DFT results

Ta2O9S2 (P21/c) / r2SCAN + spin-orbit coupling / SOC-induced valence-band spin splitting 0.00 meV / k-linear spin-splitting coefficient of the valence band 0.00 eV Å / conduction-band spin splitting Δ_c 0.00 meV / spin-splitting coefficient α for conduction electrons 0.00 eV Å